First-principles data

formula; space group; system; theory; surface energy [J/m²]
Mg2Ni3P (20-25) surface; R-3m, #166; ISPIN = 1; DFT (r2SCAN); 1.59
CdHg2S3 (100) surface; I-4m2, #119; 4.1 Å thin film; hybrid DFT (HSE06); 0.20
ordered Sn0.2Ge0.8Se (11-20) surface; R3m, #160; -; r2SCAN+rVV10; 0.40
α-Fe6Ga5 (100) surface; -; -; DFT (r2SCAN); 1.71
CuGa3P2Se2 (112) surface; Fmm2, #42; -; r2SCAN+rVV10; 0.82
La2FeGaO6; P21/c; (111) surface; r2SCAN+U; 1.15
Sn2SbSe4 (100) surface; Fdd2, #43; 6.9 Å thin film; PET-OMAD-S (machine-learned potential); 0.33
CsKSn2O3 (01-15) surface; R-3m, #166; -; DFT (r2SCAN); 0.34
ZrTiAg (001) surface; I4mm, #107; -; DFT (r2SCAN); 1.36
Ta4V9 (10-17) surface; R-3m, #166; -; DFT (r2SCAN); 2.75
SrRh2; Fd-3m; (100) surface, ending in half a plane of Sr over 2 Rh; DFT (r2SCAN); 1.39
Cu4In3Ga5; P4/mbm; (100) surface; DFT (PBEsol); 0.53
LuCuGe; P-6m2; (10-12) surface; DFT (r2SCAN); 1.44
SrGe2B2O8; Pnma; (100) surface; DFT (r2SCAN); 0.60
ordered Ba0.5Sr0.5MoO3 (100) surface; Fm-3m, #225; -; DFT (r2SCAN); 1.33
Sc2CrIrO8 (001) surface; Cmmm, #65; a half layer of CrO2 termination above ScO2; DFT (r2SCAN); 0.91